SrSn3Se4 [Pm] by DFT (r2SCAN) => powder d 77.1 pm/V, largest d with pump and harmonic polarised alike 103 pm/V, Miller ratio 0.041 pm/V
Th3P4-type Hf3N4 by DFT (r2SCAN) => powder d 4.66 pm/V, largest d with pump and harmonic polarised alike 6.37 pm/V, refractive index 3.177, Miller ratio 0.006 pm/V
PbZrO3 [Pba2, No. 32] by DFT (r2SCAN) => powder d 1.94 pm/V, largest d with pump and harmonic polarised alike 2.78 pm/V, Miller ratio 0.022 pm/V
CaAlSiN3 [P2_1, No. 4] by DFT (r2SCAN) => powder d 1.25 pm/V, largest d with pump and harmonic polarised alike 2.02 pm/V, Miller ratio 0.032 pm/V
HgCd2S3 [Cc, No. 9] by DFT (r2SCAN) => powder d 29.6 pm/V, largest d with pump and harmonic polarised alike 41.3 pm/V, Miller ratio 0.173 pm/V
Bi3InSe6 [R3m, No. 160] by DFT (r2SCAN) => powder d 15.1 pm/V, largest d with pump and harmonic polarised alike 19.7 pm/V, Miller ratio 0.007 pm/V